Calculated properties

r2SCAN gives LaBN2 (#2) a phonon entropy S_ph(50 K) of 5.2 J/(mol K), a phonon entropy S_ph(100 K) of 18.8 J/(mol K), a phonon entropy S_ph(200 K) of 45.2 J/(mol K), a phonon entropy S_ph(298 K) of 67.6 J/(mol K), a phonon entropy S_ph(600 K) of 120.0 J/(mol K) and a phonon entropy S_ph(1000 K) of 165.6 J/(mol K).